First-principles data

We ran r2SCAN on Pd5Al3 (space group Pbam, No. 55) and found that its constant-volume heat capacity (Cv, 50 K) is 53.6 J/(mol K), its constant-volume heat capacity (Cv, 100 K) is 119.2 J/(mol K), its constant-volume heat capacity (Cv, 200 K) is 171.2 J/(mol K), its constant-volume heat capacity (Cv, 298 K) is 185.6 J/(mol K), its constant-volume heat capacity (Cv, 600 K) is 196.0 J/(mol K) and its constant-volume heat capacity (Cv, 1000 K) is 198.4 J/(mol K). We ran r²SCAN+rVV10 on amorphous Ti74Nb20Pb6 oxide (remark: a learned potential made the glass) and found that its S_vib at T = 300 K is 2.20 k_B per atom and its ZPE is 72.8 meV/atom. We ran r2SCAN on ZrPd2Pt (space group Cmcm, No. 63) and found that its E_above_hull is 0.0 meV/atom, its cohesive energy is 5.84 eV per atom, its electronic DOS g(E_F) is 0.28 per eV per atom, its bare Sommerfeld coefficient is 2.64 mJ/(mol K²), its D_calc is 12.86 g/cm³ and its spin-orbit-corrected formation energy per atom is -0.932 eV per atom. We ran r2SCAN on SrAu10In2 (space group Fmmm) and found that its E_above_hull is 62 meV/atom, its cohesive energy is 3.39 eV per atom, its electronic DOS g(E_F) is 0.28 per eV per atom, its bare Sommerfeld coefficient is 8.6 mJ/(mol K²), its D_calc is 14.46 g/cm³ and its spin-orbit-corrected formation energy per atom is -0.241 eV per atom. When a (001) slab of Ti2Co (thickness ≈ 10 Å, indexed as {100} in the underlying cubic cell) is calculated with PBEsol+DMFT, the Sommerfeld coefficient γ is 12.396 mJ/(mol K²). When MgPd6Al8 (space group R-3, No. 148) is calculated with r2SCAN, the E_above_hull is 17 meV/atom, the cohesive energy is 4.45 eV per atom, the electronic DOS g(E_F) is 0.24 per eV per atom, the bare Sommerfeld coefficient is 8.4 mJ/(mol K²) and the D_calc is 6.03 g/cm³. We ran PBEsol+DMFT on the (110) facet of Hf5TaFe4 (space group P4/mmm, No. 123) (slab thickness = 4.4 Å) and found that its Sommerfeld coefficient γ is 40.54 mJ/(mol K²). When RuZn5 (space group Immm, No. 71) is calculated with r2SCAN, the E_above_hull is 28 meV/atom, the cohesive energy is 2.41 eV per atom, the electronic DOS g(E_F) is 0.31 per eV per atom, the bare Sommerfeld coefficient is 4.32 mJ/(mol K²) and the D_calc is 8.73 g/cm³. When V4N (space group Pm-3m, No. 221) (+1% equibiaxial strain in (110)) is calculated with PBEsol+DMFT, the Sommerfeld coefficient γ is 20.845 mJ/(mol K²). When the (11-20) facet of LaFe2Si (space group R3m, No. 160) (slab thickness = 5.9 Å) is calculated with PBEsol+DMFT, the Sommerfeld coefficient γ is 66.00 mJ/(mol K²). When SrAg2SiSe3S (space group P1, No. 1) is calculated with r²SCAN+rVV10, the 50 K vibrational entropy is 61.6 J/(mol K), the 100 K vibrational entropy is 139.2 J/(mol K), the 200 K vibrational entropy is 248.0 J/(mol K), the 298 K vibrational entropy is 320.0 J/(mol K), the 600 K vibrational entropy is 454.4 J/(mol K) and the 1000 K vibrational entropy is 555.2 J/(mol K). We ran PBEsol+DMFT on Ta2W3Mo2 (space group R-3m, No. 166) and found that its Sommerfeld coefficient γ is 6.776 mJ/(mol K²). We ran r2SCAN on Y5Al2Se2 (space group Cmce, No. 64) and found that its E_above_hull is 68 meV/atom, its cohesive energy is 4.73 eV per atom, its electronic DOS g(E_F) is 0.61 per eV per atom, its bare Sommerfeld coefficient is 13.05 mJ/(mol K²) and its D_calc is 4.83 g/cm³. When amorphous La75Hf25 oxide is calculated with r²SCAN+rVV10 (remark: a learned potential made the glass), the S_vib at T = 300 K is 3.04 k_B per atom and the ZPE is 52.5 meV/atom. When SrCu4Sn2 (space group I4/mcm) is calculated with r2SCAN, the E_above_hull is 34 meV/atom, the cohesive energy is 3.65 eV per atom, the electronic DOS g(E_F) is 0.29 per eV per atom, the bare Sommerfeld coefficient is 4.83 mJ/(mol K²), the D_calc is 7.43 g/cm³ and the spin-orbit-corrected formation energy per atom is -0.232 eV per atom. When La2Rh4GeAs3 (space group P-4m2, No. 115) is calculated with r2SCAN, the E_above_hull is 31 meV/atom, the cohesive energy is 5.25 eV per atom, the electronic DOS g(E_F) is 0.58 per eV per atom, the bare Sommerfeld coefficient is 13.8 mJ/(mol K²) and the D_calc is 8.83 g/cm³. We ran PBEsol+DMFT on MgHfRuRh (space group F-43m) and found that its Sommerfeld coefficient γ is 5.816 mJ/(mol K²). We ran r2SCAN on Sr2CuO3 (distrontium cuprate) (space group Immm, No. 71) and found that its 50 K vibrational entropy is 7.8 J/(mol K), its 100 K vibrational entropy is 36.6 J/(mol K), its 200 K vibrational entropy is 97.2 J/(mol K), its 298 K vibrational entropy is 145.2 J/(mol K), its 600 K vibrational entropy is 241.2 J/(mol K) and its 1000 K vibrational entropy is 315.6 J/(mol K). When BaAl2TeO6 (space group C2/c, No. 15) is calculated with r2SCAN, the constant-volume heat capacity (Cv, 50 K) is 33 J/(mol K), the constant-volume heat capacity (Cv, 100 K) is 78 J/(mol K), the constant-volume heat capacity (Cv, 200 K) is 145 J/(mol K), the constant-volume heat capacity (Cv, 298 K) is 183 J/(mol K), the constant-volume heat capacity (Cv, 600 K) is 227 J/(mol K) and the constant-volume heat capacity (Cv, 1000 K) is 241 J/(mol K). We ran PET-OMat, harmonic, on a structure that the potential relaxed and DFT didn't on Sn2IrO6 (space group Pmn21) and found that its upper-to-lower edge frequency ratio of the lowest phonon band gap (machine-learning potential, 1 if no gap) is 1.07, its E_ZP (ML potential) is 70.3 meV/atom and its MLIP vibrational entropy S_vib at 298 K is 162.0 J/(mol K). When Ti8Sn4ON3 (space group P-3m1, No. 164) is calculated with r2SCAN, the E_above_hull is 56 meV/atom, the cohesive energy is 5.45 eV per atom, the electronic DOS g(E_F) is 0.77 per eV per atom, the bare Sommerfeld coefficient is 29.0 mJ/(mol K²), the D_calc is 6.57 g/cm³ and the spin-orbit-corrected formation energy per atom is -1.217 eV per atom. We ran r2SCAN on Sc3P (space group Pnma, No. 62) and found that its constant-volume heat capacity (Cv, 50 K) is 17.2 J/(mol K), its constant-volume heat capacity (Cv, 100 K) is 52.4 J/(mol K), its constant-volume heat capacity (Cv, 200 K) is 82.8 J/(mol K), its constant-volume heat capacity (Cv, 298 K) is 91.6 J/(mol K), its constant-volume heat capacity (Cv, 600 K) is 97.6 J/(mol K) and its constant-volume heat capacity (Cv, 1000 K) is 98.8 J/(mol K). We ran r2SCAN on Sc3Ag3Au2 (space group P-62m, No. 189) and found that its E_above_hull is 55 meV/atom, its cohesive energy is 3.94 eV per atom, its electronic DOS g(E_F) is 0.54 per eV per atom, its bare Sommerfeld coefficient is 10.16 mJ/(mol K²), its D_calc is 9.03 g/cm³ and its spin-orbit-corrected formation energy per atom is -0.528 eV per atom. We ran r2SCAN on SrRuAsF (space group P4/nmm, No. 129) and found that its E_above_hull is 0.0 meV/atom, its cohesive energy is 5.07 eV per atom, its electronic DOS g(E_F) is 0.20 per eV per atom, its bare Sommerfeld coefficient is 1.88 mJ/(mol K²) and its D_calc is 6.40 g/cm³. When MoCrC (space group P2_1/c, No. 14) is calculated with r2SCAN, the E_above_hull is 66 meV/atom, the cohesive energy is 5.62 eV per atom, the electronic DOS g(E_F) is 0.64 per eV per atom, the bare Sommerfeld coefficient is 4.53 mJ/(mol K²) and the D_calc is 7.68 g/cm³. We ran r²SCAN+DMFT at 600 K with a fixed double counting on TiGa6 (space group P6_3/mmc, No. 194) and found that its spectral weight on magnetic ions normalised to the total at the poorer edge of the DMFT energy gap, assigned 0 if there is no gap or a broad band sets it is 0.00 % and its electronic heat capacity coefficient by DMFT is 8.19 mJ/(mol K²). We ran r2SCAN on PaPdP2 (space group I4/mmm, No. 139) and found that its E_above_hull is 0.0 meV/atom, its cohesive energy is 5.35 eV per atom, its electronic DOS g(E_F) is 0.30 per eV per atom, its bare Sommerfeld coefficient is 2.80 mJ/(mol K²), its D_calc is 9.45 g/cm³ and its spin-orbit-corrected formation energy per atom is -1.047 eV per atom. When Al0.69Si0.31O0.97N0.457 glass is calculated with r²SCAN+rVV10 (remark: a learned potential made the glass), the S_vib at T = 300 K is 1.49 k_B per atom and the ZPE is 97.3 meV/atom. We ran r2SCAN on SrSO4 (space group I41/amd) and found that its minimum optical phonon frequency ω_min at the Γ point (imaginary modes negative) is 82.59 cm-1, its linear CTE α_avg (300 K) is 9.111 10⁻⁶/K, its linear thermal expansivity normal to the c-axis at 300 K is 8.848 10⁻⁶/K, its c-axis coefficient of thermal expansion (CTE) at 300 K is 9.637 10⁻⁶/K, its thermodynamic Grüneisen parameter γ_th at 300 K is 0.955 and its Cp (300 K) is 100.86 J/(mol K). Experiment gives SrSO4 (Pnma) a heat capacity of 26.2 cal/(mol K) (293 to 369 K). We ran r2SCAN on MgMnPt4Ga2 (space group C2/m, No. 12) and found that its E_above_hull is 58 meV/atom, its cohesive energy is 4.89 eV per atom, its electronic DOS g(E_F) is 0.29 per eV per atom, its bare Sommerfeld coefficient is 5.44 mJ/(mol K²), its D_calc is 13.91 g/cm³ and its spin-orbit-corrected formation energy per atom is -0.684 eV per atom. We ran r2SCAN on Ti3Se (space group P42/n) and found that its E_above_hull is 2 meV/atom, its cohesive energy is 4.85 eV per atom, its electronic DOS g(E_F) is 0.68 per eV per atom, its bare Sommerfeld coefficient is 6.40 mJ/(mol K²) and its D_calc is 5.69 g/cm³. When Ti4V2C3As3 (space group C2/c, No. 15) is calculated with r2SCAN, the E_above_hull is 8 meV/atom, the cohesive energy is 5.85 eV per atom, the electronic DOS g(E_F) is 0.51 per eV per atom, the bare Sommerfeld coefficient is 14.4 mJ/(mol K²) and the D_calc is 6.02 g/cm³.